Compound, Space group, Theory, Result
ScRhPtPd, No. 47, LDA, cell volume V (4 atoms) 58.97 Å³; volume per atom 14.74 Å³
Cs3KAu2P2, No. 6, PET-MAD-S 1.6 (machine-learned potential), cell volume V 268.1 Å³; number of formula units Z 1
TiNbCu2Si4, No. 99, r²SCAN, cell volume V (Z = 1) 110.2 Å³; volume per atom 13.78 Å³
KTcO3, No. 221, PBEsol, cell volume V 57.65 Å³; number of formula units Z 1; volume per atom 11.53 Å³
Al7VSi8O28, No. 1, r²SCAN, cell volume V (Z = 1) 468.6 Å³; volume per atom 10.65 Å³
SrGa2Te4, No. 97, r²SCAN, cell volume V 469.4 Å³; number of atoms in the cell 14
MnOs3, Pmmm, r²SCAN, cell volume V 55.04 Å³; number of atoms in the cell 4
SrPd2As2, No. 139, r²SCAN, cell volume V (Z = 2) 199.4 Å³